NaSnC4 (P-3m1) by r2SCAN+rVV10 => volume per atom 15.9 Å³/atom
EuLi4P2 (R-3m) by r2SCAN meta-GGA => ΔH_f -0.96 eV per atom
B2 ZrRu (Pm-3m) by DFT (PBEsol) => intrinsic resistivity at 300 K 6.4 micro-ohm cm
In (I4/mmm), sheared by +3% between the [001] and [100] axes by PET-MAD-S 1.6 (machine-learned potential) => strain-induced change in total energy 0.239 meV atom⁻¹, shearing stress 0.106 GPa
ScSb3Se3Te3 (Cm), at 3 GPa by DFT (PBE) => computed minimum direct band gap 0.569 eV
3C-SiC (F-43m) by PBE+D3(BJ) => directionally averaged hole effective mass (harmonic mean) 0.499 mₑ; vs observed: hole mass = 0.45 m_e (3C)
LuY3S4I4 (Cmm2) by r2SCAN+rVV10 => computed bandgap 2.93 eV
BaSe2H2 (P-1) by r2SCAN+rVV10 => crystal density 3.87 g/cm³, ΔE vs. competing phases 20 meV atom⁻¹, crystal binding energy relative to isolated atoms 3.43 eV per atom